{"formula": "Ga₂GeSr₈", "sg": "C2/m", "xc": "r²SCAN", "magnetic moment per atom [Bohr magnetons per atom]": 0.18}